{"compound": "RuRh₇As₄", "space_group": "P4̄3m, No. 215", "method": "r²SCAN", "cell volume [Å³]": 184.6, "number of formula units Z": 1, "volume per atom [Å³]": 15.38}